| formula | functional | remark | result |
|---|---|---|---|
| cubic CdTe(110) with an orthorhombic LaScO3(100) overlayer | r²SCAN+rVV10 | - | work of interfacial separation 0.464 J m⁻²; closest atomic contact across the interface 2.21 angstrom; interfacial dipole energy -0.920 eV |
| orthorhombic ScAlN2(010) [wurtzite (10-10)] with an α-CaF2(110) overlayer, fit 3 | r²SCAN+rVV10 | - | work of interfacial separation 1.30 J m⁻²; closest atomic contact across the interface 2.07 angstrom; interfacial dipole energy -0.930 eV |
| cubic Li2Se(111) with a t-ZrO2(101) overlayer | r²SCAN+rVV10 | - | work of interfacial separation 0.677 J m⁻²; closest atomic contact across the interface 1.86 angstrom; interfacial dipole energy 0.824 eV |
| P4/mmm TiAl(101) on Pna21 ZnGeN2(010) | r²SCAN+rVV10 | this method failed a lab check: work of separation | work of interfacial separation 3.06 J m⁻² |
| scheelite-type CaWO4(001) with a tetragonal WO3(001) overlayer | r²SCAN+rVV10 | - | work of interfacial separation 0.525 J m⁻²; closest atomic contact across the interface 2.36 angstrom; interfacial dipole energy -0.655 eV |
| monoclinic Ba3As14(010) with a cubic Ge(110) overlayer | r²SCAN+rVV10 | - | work of interfacial separation 0.873 J m⁻²; closest atomic contact across the interface 2.47 angstrom; interfacial dipole energy 0.704 eV |
| Ir(111)/Cu2O(111) | r²SCAN+rVV10 | this method failed a lab check: a work of adhesion's change between two substrates | work of separation (WoS) 2.27 J m⁻²; interfacial work of adhesion (bounded above by 2γ of the metal) 2.27 J m⁻²; contact angle (CA) 103 ° |
| stack of two MnBi2Te4 monolayers | r²SCAN+rVV10 | this method failed a lab check: work of separation | interlayer separation energy 0.303 J m⁻² |
| rhombohedral Bi(0001) with a tetragonal Cr5B3(001) overlayer | r²SCAN+rVV10 | - | work of interfacial separation 2.45 J m⁻²; closest atomic contact across the interface 2.65 angstrom; work function of the film minus that of the substrate 0.33 eV |
| Pb(111)/PbF2(111) | r²SCAN+rVV10 | this method failed a lab check: a work of adhesion's change between two substrates | work of separation (WoS) 0.370 J m⁻²; interfacial work of adhesion (bounded above by 2γ of the metal) 0.375 J m⁻²; contact angle (CA) 101 ° |
| Fm-3m Pb(111) on Fm-3m Li2O(111) | r²SCAN+rVV10 | this method failed a lab check: work of separation | work of interfacial separation 0.348 J m⁻² |
| trigonal SrMg2As2(0001) with a cubic Si(110) overlayer, fit 2 | r²SCAN+rVV10 | - | work of interfacial separation 1.02 J m⁻²; closest atomic contact across the interface 2.46 angstrom; interfacial dipole energy 1.56 eV |
| Fm-3m SrO(100) on P63/mmc GaS(0001) | r²SCAN+rVV10 | - | work of interfacial separation 0.315 J m⁻²; closest atomic contact across the interface 3.30 angstrom; interfacial dipole energy -0.359 eV |
| orthorhombic V2MoO8(010) with a tetragonal AuI(001) overlayer | r²SCAN+rVV10 | - | work of interfacial separation 0.27 J m⁻²; closest atomic contact across the interface 2.95 angstrom |
| anosovite-type Ta3N5(110) with a tetragonal SrCu2O2(100) overlayer | r²SCAN+rVV10 | - | work of interfacial separation 1.66 J m⁻²; closest atomic contact across the interface 1.84 angstrom; interfacial dipole energy -1.52 eV |
| orthorhombic ScAlN2(010) [wurtzite (10-10)] with a cubic PbTe(100) overlayer | r²SCAN+rVV10 | - | work of interfacial separation 0.990 J m⁻²; closest atomic contact across the interface 2.40 angstrom; interfacial dipole energy 1.37 eV |